First-principles data

the bismuth aluminum rhodium oxide BiAlRhO₆ (P3̄1c) (at 600 K) was studied in DFT (r2SCAN), where its lattice thermal conductivity equals 5.4 W/mK, its isotopically pure lattice thermal conductivity equals 5.4 W/mK, its phonon thermal conductivity for a grain size of 100 nm equals 4.0 W/mK, its thermal diffusivity of the lattice equals 1.6 mm²/s, its isochoric volumetric heat capacity equals 3.47 MJ/(m³ K) and its heat-capacity-weighted mean anharmonic linewidth relative to frequency (%) equals 2.5.
Within DFT (r2SCAN), the Ca-Sc-Al compound CaScAl₂ (P4/mmm) is found to have an optical dielectric constant (real part, 633 nm) of 2.8 and an imaginary permittivity ε″ at 633 nm of 25.
Within DFT (r2SCAN), γ-lithium metaaluminate is found to have an elastic stiffness C11 of 146 GPa, an elastic stiffness C12 of 74.2 GPa, an elastic stiffness C13 of 72.3 GPa, an elastic stiffness C33 of 181 GPa, an elastic stiffness C44 of 64.8 GPa and an elastic stiffness C66 of 67.0 GPa.
Within DFT (r2SCAN), the zinc scandium nitride ZnSc₄N₃ (P6₃/mmc) is found to have a reflectivity difference ΔR between polarisations at λ = 633 nm of 28 points, a mean imaginary relative permittivity ε″ due to interband transitions in the 800–2500 nm range of 21.2, a ⟨σ_abs⟩/V over the 700–1350 nm band for a small sphere in H₂O of 12.2 μm² per μm³ and a ⟨σ_abs⟩/V over the 400–700 nm band for a small sphere in H₂O of 21.9 μm² per μm³.